DFT results

When Cu4Sr2GeSi3 in P-4m2 is calculated with DFT-r2SCAN, the enthalpy of formation is -0.32 eV/atom.